{"formula": "V4ZnInN2", "sg": "P-6m2", "xc": "SevenNet-0 (machine-learned potential)", "conventional cell volume (Z = 1) [Å³]": 100.3}
{"formula": "hcp cadmium", "xc": "r²SCAN", "conventional cell volume [Å³]": 44.24, "number of atoms in the cell": 2}